Simulation summary

formula  symmetry  method  n-type DOS effective mass [m0]  NC (300 K) [per cm³]  ΔE to next CB [eV]  effective mass of a hole (m*h) [m0]  mh* (DOS) [m0]  valence-band effective DOS at 300 K [per cm³]
Ag3PaF8  I4/mmm  DFT-r2SCAN  34  4.9e+21  0.00  12  11  8.8e+20